Calculated properties

r²SCAN shifted to the HSE06 gap predicts that AuCrSnS3 [#63] has a theoretical onset energy in excess of the band gap Eg of 0.58 eV, an absorption threshold for vertical transitions at α = 10 μm⁻¹ of 1.54 eV, a linear absorption coefficient (direct transitions, 589 nm) of 21 per μm and an ideal solar cell efficiency for a 0.5 μm thick absorber with direct absorption only of 16.4 %.

HSE06 gives a (110) slab of SrPbSe2 [#123] (t_film = 9.2 Å) a surface ionisation energy of 4.52 eV.

r²SCAN+U+rVV10 gives CuFeIBr3 [#1] a net magnetization of 0.00 μB per atom.

r²SCAN+rVV10 with HSE06 band edges gives a trigonal CaZn2As2(10-11)/monoclinic HfO2(10-1) stack a hole barrier from CaZn2As2 into HfO2 of 3.96 eV and an electron barrier from HfO2 into CaZn2As2 of -0.487 eV.

HSE06 predicts that In_Ge in LiNbO3-type ZnGeO3 (on 1 of 8 sublattice sites) has a theoretical energy of the lowest unoccupied state relative to the highest occupied state of 0.000 eV.

r²SCAN+rVV10 predicts that K4Ag2AsP [#38] has a formation enthalpy of -0.46 eV atom⁻¹.

PET-OMat-S (machine-learned potential) predicts that Zr2Co2Ag [#71] ((001) biaxial strain, ε = -0.75%) has a minimum optical phonon frequency ω_min at the Γ point (imaginary modes negative) of 106.6 cm^-1.

r2SCAN predicts that MgV2O6 [#12] (300 K) has a median group speed of heat-carrying modes in the direction of poorest heat conduction of 2.1 km s⁻¹ and a median phonon lifetime (heat-carrying modes, minimum-κ direction) of 1.9 ps.

r2SCAN gives K5Cd3F12 [P-62m] a saturation magnetization of 0.034 T and a spin polarisation P(EF) of -100 %.

r²SCAN with HSE06 band edges gives K_Ba in Ba5Pt2O9 [#150] (2d site at (1/3, 2/3, 0.25)) (remark: further charges may be stable) a no-phonon line energy for electron trapping by the defect in charge state 0 of 2.83 eV, a lattice relaxation energy for electron capture by the 0 charge state of 0.65 eV, an average phonon energy for electron capture in charge state 0 of 60 meV, a lower-bound estimate of the Huang–Rhys parameter S for electron trapping in charge state 0 of 10.8, a classical barrier for nonradiative electron capture in the 0 charge state of 1.84 eV and an emission peak energy for radiative electron capture in charge state 0 of 2.19 eV.

r²SCAN+U gives Cr(SO4)F [#15] (300 K) a median free path ℓ of the phonons that carry heat of 30 nm, a median speed of heat-carrying phonons of 3.6 km s⁻¹ and a median relaxation time of heat-carrying phonons of 6.4 ps.

r2SCAN gives Pd12AuB4 [#204] (remark: metallic, and in good metals electrons carry most of the heat) a bulk/shear modulus ratio of 5.90, a longitudinal wave velocity of 4.34 km s⁻¹, a transverse speed of sound of 1.61 km s⁻¹, an average acoustic velocity of 1.83 km s⁻¹, a ΘD of 227 K and an amorphous limit of the lattice thermal conductivity of 0.73 W m⁻¹ K⁻¹.